Compound & Space group & Theory & Result \\
\hline
In3 Nb3 Rh2 & P6̄2m & r2SCAN & L* value 79; CIELAB a* (+ red, − green) 2; CIELAB b* 3; chroma (C*ab) 4 \\
Al10 Co2 La1 & Cmcm & r2SCAN & L* value 82; CIELAB a* (+ red, − green) 1; CIELAB b* 1; chroma (C*ab) 2 \\
NaZn13-type BaCu₁₃ & - & r2SCAN & L* value 83; CIELAB a* (+ red, − green) 2; CIELAB b* 6; chroma (C*ab) 6 \\
B1 S2 Se1 Y4 & I4̄m2 & r2SCAN & L* value 62; CIELAB a* (+ red, − green) 0.00; CIELAB b* 4; chroma (C*ab) 4 \\
Hf2 N1 Sc2 Sn2 & I4/mmm & r2SCAN & L* value 75; CIELAB a* (+ red, − green) -3; CIELAB b* 3; chroma (C*ab) 4 \\
Au1 Cu1 Se4 Sn2 & Fmm2 & r²SCAN+rVV10 & L* value 68; CIELAB a* (+ red, − green) -4; CIELAB b* 2; chroma (C*ab) 5 \\
NbMoSi & Pnma & r2SCAN & L* value 78; CIELAB a* (+ red, − green) -1; CIELAB b* 1; chroma (C*ab) 2 \\
Bi1 Ru1 V1 & P4/nmm & r²SCAN+rVV10 & L* value 80; CIELAB a* (+ red, − green) -1; CIELAB b* -2; chroma (C*ab) 2 \\
La3 Sc1 Se4 & Cmmm & r²SCAN+rVV10 & L* value 56; CIELAB a* (+ red, − green) 13; CIELAB b* 20; chroma (C*ab) 23 \\
As1 Cr3 N1 & I4/mcm & r2SCAN & L* value 75 \\
N2 Pd1 Zr4 & Cmcm & r2SCAN & L* value 76; CIELAB a* (+ red, − green) 0.00; CIELAB b* 5; chroma (C*ab) 5 \\
Hf1 Nb1 Ni6 & P6̄m2 & r2SCAN & L* value 84; CIELAB a* (+ red, − green) -2; CIELAB b* 0.00; chroma (C*ab) 2 \\